DFT results

| Formula | Space group | expt. | Functional | Result |
|---|---|---|---|---|
| thortveitite (Sc2Si2O7) | C2/m, monoclinic | refractive index = 1.809 (thortveitite, single crystal, at 589 nm, greatest principal value) | HSE06 hybrid DFT | high-frequency dielectric constant 3.16; real part of the refractive index 1.78; Δn 0.064; normal-incidence reflectance below the band gap 0.078; electronic polarizability αe 12.6 Å³ per formula unit |
| Ag2RhF8 | C2/m | - | PBEsol+U | high-frequency dielectric constant 5.31; ionic part of the relative permittivity 3.24; real part of the refractive index 2.30; Δn 0.721; normal-incidence reflectance below the band gap 0.156; electronic polarizability αe 21.7 Å³ per formula unit |